Simulation summary

formula & symmetry & method & remark & result \\
\hline
LiTaS$_3$ & R3c & r2SCAN+D3(BJ)-ATM & - & unit cell volume (hexagonal axes, 30 atoms) 564.5 Å³; volume per atom 18.82 Å³ \\
SrRh$_2$Cu$_3$ & Cmcm & r²SCAN & - & unit cell volume (Z = 4) 418.6 Å³ \\
ZrPd$_2$Al$_5$ & I4/mmm & r2SCAN+D3(BJ)-ATM & - & unit cell volume (16 atoms) 249.6 Å³ \\
Sb4Si2Te3 & P-3m1 & r2SCAN+D4 & - & unit cell volume 277.4 Å³; number of atoms in the cell 9 \\
IrSb2 & Fm-3m & PET-MAD-S 1.6 (machine-learned potential) & - & unit cell volume (Z = 4) 269.4 Å³; volume per atom 22.45 Å³ \\
Pt$_2$B & P6$_3$/mmc & HSE & - & unit cell volume 75.78 Å³; number of atoms in the cell 6; volume per atom 12.63 Å³ \\
PbHfO3 & P4mm & r²SCAN & - & unit cell volume (Z = 1) 70.36 Å³ \\
HfVRe & Imma & GGA-PBEsol & - & unit cell volume (12 atoms) 194.5 Å³; volume per atom 16.21 Å³ \\
SnCO$_4$ & C2/m & GGA-PBEsol & - & unit cell volume 317.4 Å³; number of atoms in the cell 24; volume per atom 13.23 Å³ \\
cesium fluoride & F$\bar{4}$3m & GGA-PBE & - & unit cell volume (Z = 4) 294.2 Å³ \\
Rh$_6$AuZn$_5$ & Immm & r²SCAN & - & unit cell volume (Z = 2) 330.0 Å³; volume per atom 13.75 Å³ \\
boron phosphide & R$\bar{3}$m & RPBE+D3 & - & unit cell volume (hexagonal axes) 141.5 Å³; number of atoms in the cell 12; volume per atom 11.79 Å³ \\
KCa$_7$InSn$_6$Te$_7$O$_{42}$ & P3 & r2SCAN+rVV10 & - & unit cell volume (Z = 1) 865.9 Å³ \\
ZnSn$_2$O$_2$(PO$_4$)$_2$ & Fdd2 & r²SCAN & - & unit cell volume (120 atoms) 1498 Å³ \\
VW & Cmmm & LDA & - & unit cell volume 56.16 Å³; number of formula units Z 2; volume per atom 14.04 Å³ \\
cadmium metatantalate & Imm2 & r²SCAN & - & unit cell volume 231.1 Å³; number of formula units Z 2 \\
bismite (bismuth oxide) & - & CHGNet 0.3.0+D3(BJ) (machine-learned potential) & doubtful: it relaxed to a cell whose proportions differ from the given one's by over 8% & unit cell volume 322.7 Å³; number of atoms in the cell 20; volume per atom 16.13 Å³ \\
K2MgH4 & I4/mmm & AM05 & - & unit cell volume 220.1 Å³; number of formula units Z 2; volume per atom 15.72 Å³ \\
La$_4$AsSe$_2$S & Fmmm & SevenNet-l3i5 (machine-learned potential) & - & unit cell volume 1783 Å³; number of atoms in the cell 64 \\
MgZn$_3$Se$_2$Te$_2$ & Cmm2 & PET-OMAD-S (machine-learned potential) & - & unit cell volume 418.8 Å³; number of formula units Z 2 \\
Cs2I6Th & P-3m1, no. 164 & r2SCAN+D4 & - & unit cell volume 433.1 Å³; number of formula units Z 1 \\
CdHgSe$_2$ & P$\bar{4}$m2 & GGA-PBE & - & unit cell volume 120.8 Å³; number of formula units Z 1 \\
Rb$_2$AsAgCl$_6$ & Fm$\bar{3}$m & SCAN0 & - & unit cell volume (Z = 4) 1085 Å³; volume per atom 27.13 Å³ \\
CaPb$_3$ & Pm$\bar{3}$m & r²SCAN & - & unit cell volume 118.6 Å³; number of atoms in the cell 4 \\